CsPr(SO4)2 in Pnna; r2SCAN; cell volume (Z = 4) 748.3 Å³
K3 Lu1 Mn2 O7 in P6_3/mmc; PBE+U; cell volume 459.2 Å³; number of atoms in the cell 26
Pb1 Pt1 Se1 in Pca2_1; PET-MAD-S 1.6 (machine-learned potential); cell volume (Z = 4) 267.3 Å³
Ag2 F8 Hg1 Ru1 in P2/m; r2SCAN; cell volume 186.0 Å³; number of formula units Z 1
CoAg6Sn in Pmmn; r2SCAN; cell volume 824.2 Å³; number of formula units Z 6; volume per atom 17.17 Å³
aluminum antimonide; r²SCAN+D4; cell volume (Z = 4) 234.0 Å³; volume per atom 29.26 Å³
rhodium; PBE; cell volume (4 atoms) 56.15 Å³
Cu6 Ge1 in R-3; r2SCAN; cell volume (hexagonal axes, 21 atoms) 250.7 Å³
O1 Sb1 Y1 Zn1 in P4/nmm; PBEsol; cell volume 150.8 Å³; number of formula units Z 2
Cu2NiSnSe4 in P1; r2SCAN; cell volume 357.4 Å³; number of formula units Z 2
Hf1 O10 Zr4 in R-3m; MACE-MPA-0 (machine-learned potential); cell volume (hexagonal axes) 509.7 Å³; number of formula units Z 3
icosahedral boron arsenide (B6As); PET-OMAD-S (machine-learned potential); cell volume (hexagonal axes, 42 atoms) 385.9 Å³
S4 Sn1 Zr1 in P2/m; HSE06+D3; cell volume 130.4 Å³; number of atoms in the cell 6; volume per atom 21.74 Å³
Bi2Te3-type In2Te3 in R-3m; HSE06+D3(BJ); cell volume (hexagonal axes, Z = 3) 434.2 Å³; volume per atom 28.94 Å³
Ag1 Cu4 S4 in P-3m1; AM05; cell volume (Z = 1) 148.0 Å³; volume per atom 16.45 Å³
Rb2MnCl4 in I4/mmm; MACE-MPA-0 (machine-learned potential); cell volume (14 atoms) 426.8 Å³